Computed values

evGW0@PBEsol run on HfGeN2O (space group Cc) finished: calculated smallest direct gap = 5.030 eV
r2SCAN run on HoBe13 (space group Fm-3c) finished: states at the Fermi level per eV per atom of its element (Ho 5d) = 0.56
r2SCAN run on Sc3Mg2 (space group P4/mmm), (001) face, Sc termination above Mg, Sc, Mg and Sc finished: work function = 3.1 eV
r²SCAN+rVV10 run on beta-CuI (space group P6_3mc) finished: mean Bader charge (Cu) = 0.37 e, mean Bader charge (I) = -0.37 e
r2SCAN run on Au2Zn3 (space group P-3m1) finished: formation energy = -0.2 eV/atom
r2SCAN run on HfNi12Ga3 (space group P4/mmm) finished: states at the Fermi level per eV per atom of its element (Hf 5d) = 0.17, states at the Fermi level per eV per atom of its element (Ni 3d) = 0.64, states at the Fermi level per eV per atom of its element (Ga 4s) = 0.059, states at the Fermi level per eV per atom of its element (Ga 4p) = 0.12
HSE06 run on AcMgON (space group Pca2_1) finished: calculated band gap = 2.1 eV
r2SCAN run on Hf2AsN (space group R3m) finished: elastic constant (C11) = 321 GPa, elastic constant (C12) = 93.1 GPa, elastic constant (C13) = 127 GPa, elastic constant (C33) = 369 GPa, elastic constant (C44) = 147 GPa, elastic constant (C14) = 5.1 GPa
r2SCAN run on CsRh5S8 (space group C2/m) finished: formation energy = -0.7 eV/atom
r2SCAN run on Pt4Si (space group P4/nmm) finished: density = 17.45 g/cm³, energy above competing phases = 4 meV/atom, cohesive energy = 5.96 eV/atom, states at Fermi level = 0.45 per eV per atom
r2SCAN run on Zr2Se (space group P4/nmm) finished: nearest neighbours (Zr–Se) = 2.77 Å
r²SCAN+D3(BJ) run on 1T-TaS2, nanosheet, thickness of 5 layers finished: cleavage energy = 0.5 J/m2
LDA run on Rb2InBiCl6 (space group R3) (remark: doubtful: it includes the strain energy of another functional's geometry) finished: formation energy = -1.5 eV/atom
HSE06 run on RbPrTe4 (space group P4/nbm), (101) face, Te termination above Te and RbPr, from the bulk band edges (remark: 4f levels left out) finished: surface electron affinity = 3.2 eV
PET-OMAD-S+D3(BJ) (machine-learned potential) run on In2Al4As3Sb3 (space group P3m1) finished: volume = 27 Å³/atom
WC run on PtAgCuAl (space group Pmmm), +1.6% biaxial strain parallel to (001), zero out-of-plane strain finished: density of states within about 0.2 eV of the Fermi level = 0.374 states/eV per atom, mean Fermi velocity = 7.128 10⁵ m/s
r2SCAN run on Ba2InRuO6 (space group P-3m1) finished: energy above hull = 29 meV/atom, cohesive energy = 5.17 eV/atom, density = 6.77 g/cm³
r2SCAN run on Sc9Ge11 (space group Pmmn) finished: volume = 19 Å³/atom
r²SCAN+rVV10 shifted to the HSE06 gap run on Ag2CuBr3 (space group P3m1) finished: calculated onset above band gap = 0.03 eV, onset of direct absorption at 10 per μm = 3.94 eV, direct absorption at 589 nm = 2.1 per μm, efficiency of an ideal solar cell 0.5 μm thick by direct absorption = 22.1 %
r²SCAN+U and HSE06 run on CuCr2O6 (space group P-1) finished: highest polar longitudinal frequency = 1004 cm-1
r2SCAN run on Ga8As7N (space group F-43m) finished: shear modulus = 47 GPa, Young's modulus = 117 GPa
r²SCAN+rVV10 run on Rb3TlI4 (space group I4/mmm) finished: hole mass (in the ab plane) = 0.52 m_e, hole mass (along c) = 50 m_e
r²SCAN+rVV10 run on Ag2InGaSe4 (space group I-4), at a temperature of 300 K finished: cubic forces at classical thermal displacements percent of harmonic = 23, four phonon percent of heat carrying phonons scattering = 35, tunnelling percent of conductivity = 24
r²SCAN+rVV10 run on orthorhombic IrGe(011) grown on perovskite YCrO3(001) (remark: this method failed a lab check: work of separation) finished: work of separation = 1.66 J/m²